First-principles data

We ran r2SCAN+rVV10 on the 121Sb Mössbauer spectrum of anti-K2NiF4-type Ca₄OSb₂ and found that its isomer shift against InSb (Sb) is 1.82 mm/s, its quadrupole coupling (Sb) is 1.26 mm/s, its field gradient Vzz (Sb) is -2.88 ×10²¹ V/m² and its field gradient's asymmetry (Sb) is 0.00.
When the 121Sb Mössbauer spectrum of O₂Sb₂Sr₅ (Ima2) is calculated with r2SCAN+rVV10, the isomer shift against InSb (Sb) is 1.62 mm/s, the quadrupole coupling (Sb) is 2.17 mm/s, the field gradient Vzz (Sb) is -4.95 ×10²¹ V/m² and the field gradient's asymmetry (Sb) is 0.29.
We ran r2SCAN+rVV10 on the 121Sb Mössbauer spectrum of AgCuSb₂Se₄ (C2) and found that its isomer shift against InSb (Sb) is -6.42 mm/s, its quadrupole coupling (Sb) is 5.44 mm/s, its field gradient Vzz (Sb) is -12.4 ×10²¹ V/m² and its field gradient's asymmetry (Sb) is 0.62.
We ran r2SCAN on the 121Sb Mössbauer spectrum of HfPSbTi (P6₃mc) and found that its isomer shift against InSb (Sb) is 1.22 mm/s, its quadrupole coupling (Sb) is 2.56 mm/s, its field gradient Vzz (Sb) is -5.84 ×10²¹ V/m² and its field gradient's asymmetry (Sb) is 0.00.
We ran r2SCAN on the 121Sb Mössbauer spectrum of Ba₃P₂Pd₉Sb (P3̄m1) and found that its isomer shift against InSb (Sb) is 2.66 mm/s, its quadrupole coupling (Sb) is 4.56 mm/s, its field gradient Vzz (Sb) is -10.4 ×10²¹ V/m² and its field gradient's asymmetry (Sb) is 0.00.
When the 121Sb Mössbauer spectrum of Sb₂SiTa₄ (I4/mcm) is calculated with r2SCAN, the isomer shift against InSb (Sb) is 1.68 mm/s, the quadrupole coupling (Sb) is -2.99 mm/s, the field gradient Vzz (Sb) is 6.83 ×10²¹ V/m² and the field gradient's asymmetry (Sb) is 0.03.